Q: What does r²SCAN with spin–orbit coupling give for Al₅P₃Se₃ (space group Pmm2, #25)?
A: The undoped conductivity over relaxation time (600 K) is 3.9e-05 ×10¹⁸ per Ω m s and the undoped conductivity over relaxation time (900 K) is 0.0038 ×10¹⁸ per Ω m s.